Simulation summary

Q: What does HSE06 give for Be2GeO4 (space group R-3)?
A: The volume is 9.4 A^3/atom.

Q: What does r²SCAN+rVV10 give for triclinic C₈H₅BrN₂S (space group P-1)?
A: The EFG V_zz (S) is 15.4 ×10²¹ V/m², the EFG asymmetry parameter η at the S site is 0.52, the magnitude of C_Q(S) is 25.9 MHz, the frequency of the uppermost S NQR line is 13.5 MHz, the EFG V_zz (Br) is 83.5 ×10²¹ V/m² and the EFG asymmetry parameter η at the Br site is 0.04.

Task: estimate the r²SCAN result for the (11-20) facet of hexagonal Be2 S3 Zn1 (space group P6₁).
Answer: surface energy per unit area 0.57 J/m^2

Task: estimate the HSE06 result for the S_W defect in orthorhombic Mo1 S4 W1 (space group Amm2).
Answer: acceptor level (−1/0) above E_v 0.70 eV, acceptor level (−1/0) below E_c 0.83 eV, double acceptor level (−2/−1) above E_v 1.35 eV and double acceptor level (−2/−1) below E_c 0.18 eV

Task: estimate the HSE06 result for V4O3F9 (space group C2).
Answer: largest magnitude of the magnetisation integrated over one V-centred atomic sphere 1.12 Bohr magnetons and largest magnitude of the magnetisation integrated over one O-centred atomic sphere 0.27 Bohr magnetons

Task: estimate the B3LYP result for Heusler Rh2MnSn (space group Fm-3m).
Answer: magnetic moment per atom 1.28 Bohr magnetons per atom
Experimentally, it has a saturation moment per atom of 0.775 μB (L21, spontaneous magnetisation at 4.2 or 5 K).

Task: estimate the PET-OMAD-S (machine-learned potential) result for Nb6Re (space group R-3).
Answer: formation energy -0.07 eV per atom

Q: What does r²SCAN+rVV10 give for Li₂Te(111) (Fm-3m) covered by V₃Sn(111) (Pm-3n)?
A: The closest atomic contact across the interface is 2.75 Å and the interface dipole potential is 1.48 eV.

Q: What does GGA-PBEsol give for tetragonal Rh3 Sb1 (space group I4/mmm)?
A: The elastic-constant Debye temperature T_D is 338.9 K.

Task: estimate the AMSET without the carriers' screening of phonons (r²SCAN's bands fitted to HSE06's, without spin-orbit coupling) result for stannite CuZn₂GaSe₄ (temperature: 600, bands: hse06, carriers: holes, doping: 19).
Answer: hole mobility at 600 K (AMSET) 18 cm2/V·s, hole drift mobility along the second-best axis at T = 600 K from AMSET 18 cm2/V·s, polar optical phonon (POP) fraction of intrinsic hole scattering at 600 K 96 %, Fröhlich scattering rate for holes in the pristine material at 600 K 128.1 per ps, μ_h (p = 10¹⁹ cm⁻³, 600 K, AMSET) 14 cm2/V·s and electrical conductivity σ computed with AMSET for 10¹⁹ cm⁻³ hole doping at 600 K 23 S/cm

Q: What does r²SCAN with HSE06 band edges give for the Te_Sb defect in monoclinic Cu1 O1 Sb1 Se2 Sr1 (space group P2₁/m) (in the growth environment that most promotes this defect)?
A: The defect formation energy at the valence band maximum (q = +1) is 0.27 eV, the defect formation energy at the valence band maximum (q = -1) is 2.45 eV, the defect formation energy at the valence band maximum (q = -2) is 4.04 eV and the defect formation energy at the valence band maximum (q = -3) is 5.55 eV.

Task: estimate the r²SCAN result for cubic Li2 Mg1 Si1 (space group P-43m).
Answer: bulk modulus B_0 47 GPa

Task: estimate the GGA-PBEsol result for Ti4GaCuZn6 (space group P2/c) (2 + 2 superlattice).
Answer: N(E) within ~0.4 eV of E_F 0.759 states/eV per atom, spin polarisation near the Fermi level -16.14 % and max. atomic spin moment m_s 0.944 Bohr magnetons

Q: What does r²SCAN give for tetragonal Ce1 F2 O1 (space group P4/mmm)?
A: The volume is 21.6 A^3/atom.

Task: estimate the r²SCAN result for Ca2FeN2 (space group C2/m).
Answer: vib. free energy (50 K) 57 meV/atom, vib. free energy (100 K) 56 meV/atom, vib. free energy (200 K) 46 meV/atom, vib. free energy (298 K) 28 meV/atom, vib. free energy (600 K) -65 meV/atom and vib. free energy (1000 K) -244 meV/atom

Q: What does r²SCAN+rVV10 give for half-Heusler YPdSb?
A: The magnetic moment per atom is 0.00 Bohr magnetons per atom.

Q: What does r²SCAN give for tetragonal Cu1 Rh1 (space group P4/nmm)?
A: The rhodium 4d density of states at the Fermi energy per eV per rhodium atom is 1.41 and the copper 3d density of states at the Fermi energy per eV per copper atom is 0.19.

Q: What does r²SCAN give for tetragonal Cd1 Te2 Zn1 (space group I-42d)?
A: The powder SHG coefficient is 51.9 pm/V, the maximum second-order NLO coefficient d for co-polarized fundamental and SH waves is 71.0 pm/V and the Miller's ratio is 0.172 pm/V.

Task: estimate the r²SCAN result for orthorhombic Au1 Eu1 (space group Pnma).
Answer: volume dependence of the magnetic moment, ∂ln m/∂ln V 0.03 and bulk modulus (K) 51.2 GPa

Task: estimate the r²SCAN+rVV10 result for tetragonal Bi1 Ca2 Sn2 (space group P4/mbm).
Answer: g(E_F) 0.23 per eV per atom

Q: What does HSE06 give for the (10-11) facet of rhombohedral In6 Ir1 O12 (space group R-3) (terminated by InO₂ over In, from the bulk band edges)?
A: The surface ionization energy is 7.36 eV.

Q: What does r²SCAN give for tetragonal Li1 Mg1 N4 W1 Y1 (space group I-4)?
A: The optical dielectric constant is 6.04, the lowest zone-centre optical mode frequency is 139 1/cm, the highest phonon frequency at Γ with the non-analytical term correction is 898 1/cm and the mean polar phonon frequency is 210 1/cm.

Q: What does r²SCAN+rVV10 give for trigonal Cr2 Hg1 O7 (space group P3₂)?
A: The bulk modulus B_0 is 39 GPa.

Task: estimate the r²SCAN result for tetragonal Ge2 Ni1 Pd1 Y1 (space group I-4m2).
Answer: lightness in the CIE L*a*b* color space 70, a* value 1, b* value -4 and metric chroma C*_ab 4